Simulation summary

Sr10CoFe4Mo5O30 (P1)
functional: r2SCAN+U
mean Bader basin volume (Sr): 15.8 Å³
mean Bader basin volume (Co): 8.7 Å³
mean Bader basin volume (Fe): 8.5 Å³
mean Bader basin volume (Mo): 8.3 Å³
mean Bader basin volume (O): 12.7 Å³

Ba6Hf5S16 (I4/mmm)
functional: r2SCAN+rVV10
mean Bader basin volume (Ba): 27.4 Å³
mean Bader basin volume (Hf): 11.7 Å³
mean Bader basin volume (S): 28.8 Å³

Nb6GaGe (Pm-3)
functional: DFT (r2SCAN)
mean Bader basin volume (Nb): 16.7 Å³
mean Bader basin volume (Ga): 17.6 Å³
mean Bader basin volume (Ge): 19.1 Å³

La2Rh2AsPO2 (P4mm)
functional: DFT (r2SCAN)
mean Bader basin volume (La): 19.4 Å³
mean Bader basin volume (Rh): 17.8 Å³
mean Bader basin volume (As): 21.9 Å³
mean Bader basin volume (P): 19.7 Å³
mean Bader basin volume (O): 13.4 Å³

Er6Zn23Ge (Fm-3m)
functional: DFT (r2SCAN)
mean Bader basin volume (Er): 16.2 Å³
mean Bader basin volume (Zn): 16.4 Å³
mean Bader basin volume (Ge): 26.9 Å³

Ti4Rh7Ge6 (Im-3m)
functional: DFT (r2SCAN)
mean Bader basin volume (Ti): 10.3 Å³
mean Bader basin volume (Rh): 17.2 Å³
mean Bader basin volume (Ge): 15.3 Å³

Ag4ZnAl (Cmmm)
functional: DFT (r2SCAN)
mean Bader basin volume (Ag): 18.6 Å³
mean Bader basin volume (Zn): 12.9 Å³
mean Bader basin volume (Al): 10.0 Å³

Mg2Zr2Rh3 (R-3m)
functional: DFT (r2SCAN)
mean Bader basin volume (Mg): 7.1 Å³
mean Bader basin volume (Zr): 14.5 Å³
mean Bader basin volume (Rh): 28.4 Å³

Sr3Fe2O5Br2 (I4/mmm)
functional: r2SCAN+U+rVV10
mean Bader basin volume (Sr): 16.5 Å³
mean Bader basin volume (Fe): 8.1 Å³
mean Bader basin volume (O): 13.2 Å³
mean Bader basin volume (Br): 33.4 Å³

Sc4AsSe3 (I4/mmm)
functional: DFT (r2SCAN)
mean Bader basin volume (Sc): 11.4 Å³
mean Bader basin volume (As): 30.3 Å³
mean Bader basin volume (Se): 29.2 Å³

Ca6Ag5 (Immm)
functional: DFT (r2SCAN)
mean Bader basin volume (Ca): 16.6 Å³
mean Bader basin volume (Ag): 39.8 Å³

La5IrS4 (I4/m)
functional: r2SCAN+rVV10
mean Bader basin volume (La): 22.2 Å³
mean Bader basin volume (Ir): 33.7 Å³
mean Bader basin volume (S): 28.4 Å³